DFT results

Ca3GeO4Cl2 (space group Pnma) / r2SCAN / phonon entropy S_ph(50 K) 22 J/(mol K) / phonon entropy S_ph(100 K) 73 J/(mol K) / phonon entropy S_ph(200 K) 173 J/(mol K) / phonon entropy S_ph(298 K) 249 J/(mol K) / phonon entropy S_ph(600 K) 405 J/(mol K) / phonon entropy S_ph(1000 K) 528 J/(mol K)
BiCuNiO₄ (space group Imma) / r²SCAN+U / distance to the convex hull 137 meV/atom / electronic DOS g(E_F) 0.08 per eV per atom / band-structure Sommerfeld coefficient γ_band 1.33 mJ/(mol K²) / density ρ 7.63 g/cm^3 / formation energy E_f calculated with spin–orbit coupling (SOC) -0.897 eV per atom
HfNi6Ga6 (space group Immm) / r2SCAN / distance to the convex hull 40 meV/atom / cohesion energy 4.38 eV per atom / electronic DOS g(E_F) 0.53 per eV per atom / band-structure Sommerfeld coefficient γ_band 16.2 mJ/(mol K²) / density ρ 9.34 g/cm^3 / formation energy E_f calculated with spin–orbit coupling (SOC) -0.435 eV per atom
amorphous SiN:H (70 at.% Si, 19 at.% N and 11 at.% H, density 2.304 g/cm³) / r²SCAN+rVV10 (remark: a learned potential made the glass) / phonon entropy at 300 K 1.91 k_B per atom / energy of zero-point motion 91.3 meV/atom
SrBi₄Cu₃O₁₂ (space group Im3̄) / r²SCAN+U / distance to the convex hull 76 meV/atom / electronic DOS g(E_F) 0.13 per eV per atom / band-structure Sommerfeld coefficient γ_band 6.0 mJ/(mol K²) / density ρ 8.13 g/cm^3 / formation energy E_f calculated with spin–orbit coupling (SOC) -1.148 eV per atom
Ca₂MgRh₂ (space group Immm) / PBEsol+DMFT / linear specific heat coefficient γ 4.710 mJ/(mol K²)
CaIr₂GaAs (space group P4/nmm) / r2SCAN / distance to the convex hull 10 meV/atom / cohesion energy 5.12 eV per atom / electronic DOS g(E_F) 0.36 per eV per atom / band-structure Sommerfeld coefficient γ_band 4.20 mJ/(mol K²) / density ρ 10.64 g/cm^3 / formation energy E_f calculated with spin–orbit coupling (SOC) -0.689 eV per atom
Hf₈Pd₃Ag (space group P4/mmm) / r2SCAN / distance to the convex hull 2 meV/atom / cohesion energy 5.92 eV per atom / electronic DOS g(E_F) 0.54 per eV per atom / band-structure Sommerfeld coefficient γ_band 15.4 mJ/(mol K²) / density ρ 13.11 g/cm^3 / formation energy E_f calculated with spin–orbit coupling (SOC) -0.411 eV per atom
TaMnPt₆ (space group P4/mmm) / r2SCAN / distance to the convex hull 0.0 meV/atom / cohesion energy 6.35 eV per atom / electronic DOS g(E_F) 0.46 per eV per atom / band-structure Sommerfeld coefficient γ_band 8.72 mJ/(mol K²) / density ρ 19.06 g/cm^3 / formation energy E_f calculated with spin–orbit coupling (SOC) -0.672 eV per atom
Sr₃MnN₄ (space group P1) / r2SCAN / distance to the convex hull 84 meV/atom / cohesion energy 4.26 eV per atom / electronic DOS g(E_F) 0.25 per eV per atom / band-structure Sommerfeld coefficient γ_band 4.64 mJ/(mol K²) / density ρ 4.70 g/cm^3
TaPtSi (space group Pnma) / PET-OMAD-S (machine-learned potential) / frequency of the lowest Γ-point optical mode (negative values denote imaginary frequencies) 72.09 cm⁻¹ / average linear thermal expansion coefficient at 300 K 9.310 ppm/K / mode-averaged Grüneisen parameter at T = 300 K 2.363 / C_p(300 K) 69.36 J/(mol K) / entropy at 298.15 K 99.06 J/(mol K)
V₃MoRu₂ (space group P4/mmm) / r2SCAN / distance to the convex hull 23 meV/atom / cohesion energy 5.67 eV per atom / electronic DOS g(E_F) 0.73 per eV per atom / band-structure Sommerfeld coefficient γ_band 10.26 mJ/(mol K²) / density ρ 9.13 g/cm^3